| Crystal | Symmetry | Case | Theory | Remark | Surface energy [J/m2] |
|---|---|---|---|---|---|
| orthorhombic Tl2GeO3 | Cmc21 | (1 0 0) face | r2SCAN meta-GGA | - | 0.19 |
| rhombohedral Fe2Ge3 | R-3c | (10-11) face | r2SCAN meta-GGA | - | 1.06 |
| triclinic Mg5TeSe3S | P1 | (1 3 0) face | r2SCAN meta-GGA | - | 0.52 |
| tetragonal BiAu2Pd2 | P4/mbm | (1 0 0) face, 14.5 Å film | r2SCAN+SOC | doubtful: it includes the strain energy of another functional's geometry | 1.00 |